Computed values

| Formula | Space group | Method | Conventional cell volume (8 atoms) [Å³] | Volume per atom [Å³] |
|---|---|---|---|---|
| SrPd<sub>2</sub>Al | P6<sub>3</sub>/mmc | r²SCAN | 176.5 | 22.06 |